Computed values

rock-salt SrPo
functional: r²SCAN+rVV10
magnetic moment per atom: 0.0 μB per atom

intermetallic Cu3Ru3Ir2 [P-6m2], 1 + 1 superlattice
functional: OFR2
remark: doubtful: it includes the strain energy of another functional's geometry
heat of formation: 0.2 eV atom⁻¹

Si2B11As [Cm]
functional: r²SCAN+rVV10
mass per unit volume: 3.02 g cm⁻³
E_coh: 6.00 eV atom⁻¹

NbIrCo [P63/mmc]
functional: MS-PBEl
N(E) within ~0.2 eV of EF: 0.735 states/eV per atom

W(100) [Im-3m]/PdGe(111) [Pnma] interface, fit 3
functional: r²SCAN+rVV10
ideal work of separation (W_sep): 4.42 J/m2
shortest interfacial contact distance: 2.49 Å

intermetallic VNi9In2 [P4/mmm]
functional: r²SCAN
Curie temp.: 36 K
molecular-field ordering temperature: 56 K
Weiss constant θ: 53 K
magnon energy bandwidth: 259 meV

zirconium rhodium antimonide (Zr10RhSb5) [I422]
functional: r²SCAN
ρλ product along the least favorable axis: 55.2 ×10⁻¹⁶ Ω m²

intermetallic La3RhIr [C2/m]
functional: r²SCAN
5d-projected local density of states at the Fermi level per eV per lanthanum atom: 0.63
4f-projected local density of states at the Fermi level per eV per lanthanum atom: 0.056
4d-projected local density of states at the Fermi level per eV per rhodium atom: 0.13
5d-projected local density of states at the Fermi level per eV per iridium atom: 0.15

Sc5Co4In [P4/mmm]
functional: r²SCAN
Sc 3d orbital occupancy per atom: 2.0
barycentre of the filled part of the Sc 3d band referenced to the Fermi energy: -1.68 eV
Co 3d orbital occupancy per atom: 7.9
barycentre of the filled part of the Co 3d band referenced to the Fermi energy: -1.75 eV
In 5s orbital occupancy per atom: 1.2
barycentre of the filled part of the In 5s band referenced to the Fermi energy: -5.88 eV

SiS2 [P2_1/c], F_S defect, site 4e at 0.25 0.14 0.49, in the growth that favours it most
functional: r²SCAN+rVV10 with HSE06 band edges
formation energy with the Fermi level at midgap: 1.73 eV

Ge2InGaBi2Se2 [P3m1], 1 + 1 superlattice
functional: HSE06+D3
mean atomic volume: 30 Å3/atom

In(NO3)3 [Cc], conduction-band electrons
functional: r²SCAN + SOC
remark: The electrons are so heavy that they may hop rather than move in bands, which the calculation assumes
(PF/τ)_max (300 K): 4.4 ×10¹⁰ W/(m K² s)
(PF/τ)_max (600 K): 3.8 ×10¹⁰ W/(m K² s)
(PF/τ)_max (900 K): 3.7 ×10¹⁰ W/(m K² s)

β-La2WO6 [P212121], at 300 K
functional: r²SCAN
lattice contribution to the thermal conductivity: 0.86 W/m·K
κL (isotopically pure): 0.87 W/m·K
phonon thermal conductivity for a grain size of 100 nm: 0.83 W/m·K
thermal diffusivity α (lattice only): 0.36 mm²/s
isochoric volumetric heat capacity: 2.36 MJ/(m³ K)
heat-capacity-weighted relative anharmonic linewidth (% of phonon frequency): 4.5

Chevrel-phase PrMo6Se8
functional: r²SCAN
Re(ε) at 633 nm: 18
ε″(633 nm): 11

Ba3InSe4Cl [I4/mcm], (110) surface, ending in half a plane of Ba2Cl2 over 2 Se
functional: r²SCAN+rVV10
shift of the outer Cl atoms toward the vacuum, relative to the slab midplane: 0.97 Å
shift of the outer Ba atoms toward the vacuum, relative to the slab midplane: -0.47 Å

SrS2 [I4/mcm], interstitial H, in the growth that favours it most
functional: r²SCAN with HSE06 band edges
formation energy with the Fermi level at midgap: 1.09 eV

calcium bismuth selenide (Ca2Bi2Se5) [P-3m1], Mg_Ca defect, 1 in 8
functional: rVV10
theoretical largest Eg near the Fermi energy: 0.666 eV
theoretical highest occupied to lowest unoccupied eigenvalue gap: 0.666 eV

Ni4CuGe [C2/m]
functional: r²SCAN
main component Vzz of the EFG tensor at Cu: 3.69 ×10²¹ V/m²
asymmetry parameter of the electric field gradient at Cu: 0.66
Cu quadrupolar coupling constant CQ (absolute value): 19.6 MHz
maximum copper nuclear quadrupole resonance (NQR) frequency: 10.5 MHz
main component Vzz of the EFG tensor at Ge: 3.51 ×10²¹ V/m²
asymmetry parameter of the electric field gradient at Ge: 0.08

Sr3Pt8Ga [R3m]
functional: r²SCAN
average QTAIM charge of Sr: 1.39 e
average QTAIM charge of Pt: -0.58 e
average QTAIM charge of Ga: 0.48 e

TaMn2Fe6 [I41/amd], u: 5.0, double counting: fixed, bands: r2scan, kelvin: 600
functional: r²SCAN+DMFT at 600 K with U = 5 eV and a fixed double counting, paramagnetic
DMFT spectral gap in the paramagnetic state: 0.0 eV
largest persistent on-site moment along one axis in the paramagnetic DMFT solution: 3.11 μB
maximum DMFT instantaneous local moment √⟨m_z²⟩: 3.41 μB

ZrP2O7 [Pnnm]
functional: r²SCAN shifted to the HSE06 gap
n(0): 1.60
electronic contribution to the dielectric constant: 2.55
n at 589 nm: 1.61
birefringence in the long-wavelength limit: 0.021
birefringence at a wavelength of 589 nm: 0.023
Abbe number: 48

intermetallic TaW2Cr [F-43m]
functional: r²SCAN
modulus of rigidity (G): 112 GPa
Young modulus: 296 GPa
Poisson coefficient: 0.32
mass per unit volume: 16.3 g cm⁻³
hydrostatic bulk modulus: 274 GPa
AU: 0.24

yttrium molybdenum oxide (Y3MoO7) [C222_1]
functional: r²SCAN+U
Curie temp.: 8.2 K
molecular-field ordering temperature: 23 K
Weiss constant θ: 23 K
magnon energy bandwidth: 26 meV
spin-wave stiffness: 19 meV Å²
exchange stiffness A: 0.05 pJ/m

Ti2Pt2In [P4/mbm]
functional: GGA-PBEsol
remark: doubtful
n at 589 nm: 3.185

Li4Cu3Mn(PO4)4 [Pm]
functional: r²SCAN+U
average QTAIM charge of Li: 0.91 e
average QTAIM charge of Cu: 1.34 e
average QTAIM charge of Mn: 1.61 e
average QTAIM charge of P: 3.86 e
average QTAIM charge of O: -1.54 e

Pb4Sn4Se2Te5S [C2/m]
functional: r²SCAN
mass per unit volume: 7.073 g cm⁻³
nearest-neighbor distance averaged over all atoms: 3.095 Å
unit-cell parameter a: 15.42 Å
unit-cell parameter b: 8.916 Å
cell parameter along the c axis: 8.910 Å
∠(a, c) of the conventional cell: 125.2 °

samarium telluride (Sm2Te) [R-3m]
functional: HSE
remark: 4f levels left out
theoretical electronic band gap: 0.0 eV

tantalum niobium molybdenum boride (TaNbMo2B4) [Amm2]
functional: r²SCAN
average QTAIM charge of Ta: 1.32 e
average QTAIM charge of Nb: 1.25 e
average QTAIM charge of Mo: 0.56 e
average QTAIM charge of B: -0.93 e

BaHf(PO4)2 [P-3], at 300 K
functional: r²SCAN
a-axis lattice thermal conductivity of a single 100 nm grain: 1.4 W/m·K
phonon thermal conductivity in the b direction inside one 100 nm grain: 1.4 W/m·K

Hf2Zr4B3C [C2]
functional: HSE12s
theoretical electronic band gap: 0.0 eV

copper nickel gold oxide (CuNiAuO4) [Imma]
functional: r²SCAN+U
square root of the per-axis mean-square displacement (MSD) of Cu at 0 K: 0.045 Å
square root of the per-axis mean-square displacement (MSD) of Ni at 0 K: 0.039 Å
square root of the per-axis mean-square displacement (MSD) of Au at 0 K: 0.027 Å
square root of the per-axis mean-square displacement (MSD) of O at 0 K: 0.055 Å

cesium palladium carbide (Cs2PdC2) [P-3m1]
functional: r²SCAN
electronic contribution to the dielectric constant: 4.81
refr. index: 2.19
birefringence δ: 0.715
reflectance in the transparent region below the gap: 0.139
electronic part of the polarisability (αel): 19.7 Å³ per formula unit
maximum polar LO phonon wavenumber: 505 cm⁻¹